Computed values

Task: estimate the DFT-r2SCAN result for LiRaBr3 (space group I4/mcm, no. 140).
Answer: electronic permittivity 3.50

Q: What does DFT-r2SCAN give for RbInO2 (space group R-3m, no. 166)?
A: The electronic permittivity is 3.75, the lowest optical vibration at Γ is 79 cm⁻¹ and the highest vibration at Γ, with the longitudinal shift is 503 cm⁻¹.

Task: estimate the DFT-r2SCAN result for Cs2HfF6 (space group P-3m1).
Answer: electronic permittivity 2.23, lowest optical vibration 57 cm⁻¹, highest vibration at Γ, with the longitudinal shift 581 cm⁻¹, total width of the hyperbolic ranges 115 cm⁻¹ and lowest polar vibration 66 cm⁻¹

Task: estimate the DFT-r2SCAN result for SmSCl (space group Pmmn, no. 59).
Answer: electronic permittivity 4.38

In experiments on SiO2 (phase not stated), the electronic permittivity is 2.3 (square of refractive index).
Q: What does DFT-r2SCAN give for SiO2 (space group P21, no. 4)?
A: The electronic permittivity is 2.06.

Task: estimate the DFT-r2SCAN result for CsBiBr4 (space group P4/nbm, no. 125).
Answer: electronic permittivity 4.93

Q: What does DFT-PBEsol give for Hg(IO3)2 (space group P3, no. 143)?
A: The electronic permittivity is 5.12, the lowest optical vibration at Γ is 34 cm⁻¹, the highest vibration at Γ, with the longitudinal shift is 757 cm⁻¹ and the mean frequency of the polar vibrations is 97 cm⁻¹.

Q: What does DFT-r2SCAN give for TlBiS2 (space group R-3m)?
A: The electronic permittivity is 12.99.

Task: estimate the DFT-r2SCAN result for La3AgSnS7 (space group P63, no. 173).
Answer: electronic permittivity 6.82, lowest optical vibration at Γ 33 cm⁻¹, highest vibration at Γ, with the longitudinal shift 399 cm⁻¹ and mean frequency of the polar vibrations 106 cm⁻¹

Q: What does DFT-HSE06 give for NaBCNH3 (space group P-3m1, no. 164)?
A: The electronic permittivity is 2.24, the lowest optical vibration at Γ is -23 cm⁻¹ and the highest vibration at Γ, with the longitudinal shift is 2509 cm⁻¹.

Task: estimate the DFT-r2SCAN result for ZrCl4 (space group P21/c).
Answer: electronic permittivity 3.69

Task: estimate the DFT-r2SCAN result for BeAs2O6 (space group P-31m, no. 162).
Answer: electronic permittivity 3.87, lowest optical vibration at Γ -250 cm⁻¹ and highest vibration at Γ, with the longitudinal shift 814 cm⁻¹

Task: estimate the DFT-r2SCAN result for K3VO4 (space group I-42m, no. 121).
Answer: electronic permittivity 2.62, lowest optical vibration at Γ 16 cm⁻¹, highest vibration at Γ, with the longitudinal shift 867 cm⁻¹ and mean frequency of the polar vibrations 17 cm⁻¹

Q: What does DFT-r2SCAN give for Zn2TeSe (space group R3m, no. 160)?
A: The electronic permittivity is 7.22.

Task: estimate the DFT-r2SCAN result for YTaO4 (space group Cmc21, no. 36).
Answer: electronic permittivity 4.42, lowest optical vibration at Γ 72 cm⁻¹, highest vibration at Γ, with the longitudinal shift 933 cm⁻¹, mean frequency of the polar vibrations 162 cm⁻¹ and ions' part of the static permittivity 25.5

Q: What does DFT-r2SCAN give for ZrTi2S6 (space group C2/m, no. 12)?
A: The electronic permittivity is 12.23.